First-principles data

According to r2SCAN, ClI₂Li₆N (Fm-3m) has a cell volume V (Z = 4) of 744.4 Å³ and a volume per atom of 18.61 Å³. At the PET-OMat-S (machine-learned potential) level, Ga₄Ni₃ (C2/m) shows a cell volume V (Z = 2) of 204.6 Å³ and a volume per atom of 14.61 Å³. According to r²SCAN+rVV10, C₃₀H₂₄Cl₆N₄O₈Zn₂ (P-1) has a cell volume V (Z = 1) of 822.1 Å³. At the PBEsol level, B1 yttrium monobismuthide shows a cell volume V of 242.6 Å³ and a number of atoms in the cell of 8. At the PBEsol level, GaPbY (F-43m) shows a cell volume V of 317.8 Å³ and a number of formula units Z of 4. At the HSE06 level, In₂S₃ (diindium trisulfide) (R-3c) shows a cell volume V (hexagonal axes) of 663.3 Å³, a number of formula units Z of 6 and a volume per atom of 22.11 Å³. According to MACE-MPA-0 (machine-learned potential), CaMg2N2O8 (P-3) has a cell volume V of 161.3 Å³, a number of atoms in the cell of 13 and a volume per atom of 12.41 Å³. According to revPBE, LaYO₃ (lanthanum yttriate) (P3m1) has a cell volume V of 77.48 Å³ and a number of atoms in the cell of 5. According to PBEsol, C₄Fe₃Ru (R3) has a cell volume V (hexagonal axes, Z = 3) of 210.9 Å³ and a volume per atom of 8.788 Å³. According to N12, Bi₂PS (R-3m) has a cell volume V (hexagonal axes, 12 atoms) of 287.4 Å³ and a volume per atom of 23.95 Å³. At the PET-MAD-S 1.6 (machine-learned potential) level, CsNa₂RbSSe (Pmm2) shows a cell volume V of 183.4 Å³, a number of formula units Z of 1 and a volume per atom of 30.57 Å³. At the r²SCAN+rVV10 level, SSeTeY₂ (R3m) shows a cell volume V (hexagonal axes) of 431.6 Å³ and a number of atoms in the cell of 15.